Compound	Symmetry	Functional	Remark	Result
Hf3InZr2	Cmmm, orthorhombic	r²SCAN	-	bulk modulus 102 GPa
Pnma Ni2Si(100) on Pmn21 Cu2CdSiSe4(010)	-	r2SCAN+rVV10 with HSE06 band edges	this method failed a lab check: a barrier's change between two metals on one substrate	electron barrier 0.70 eV; hole barrier 0.88 eV